Calculated properties

Crystal & Symmetry & System & Method & Remark & Magnetization M [μ_B/atom] \\
\hline
TlFePuO$_{6}$ & P$\bar{3}$1c & - & r2SCAN & - & 0.00 \\
La6Al2Ge & P-62m & - & r2SCAN & - & 0.44 \\
Ag2MoO4 & Pnma & - & r2SCAN+rVV10 & - & 0.00 \\
(010) MnFe$_{4}$ surface & Fmmm & 5.9 Å thick film & AM05 & doubtful & 2.12 \\
Sc4C3 & I-43d & - & HSE06+D3 & - & 0.00 \\
rucklidgeite (PbBi$_{2}$Te$_{4}$) & - & - & vdW-DF-cx & - & 0.00 \\
ScMgAg$_{2}$ & Fm$\bar{3}$m & - & r2SCAN & - & 0.00 \\
RhVO$_{4}$ & I4$_{1}$md & - & HSE06 & - & 0.00 \\
CrNi$_{2}$Pt$_{8}$ & C2/m & - & r2SCAN & - & 0.02 \\
NbFe$_{3}$ & Fm$\bar{3}$m & - & r2SCAN & - & 1.49 \\
Rb$_{2}$MnCl$_{2}$F$_{2}$ & I4/mmm & - & r2SCAN+U & - & 0.00 \\
PdCr$_{2}$S$_{4}$ & Fd$\bar{3}$m & - & r2SCAN & - & 0.66 \\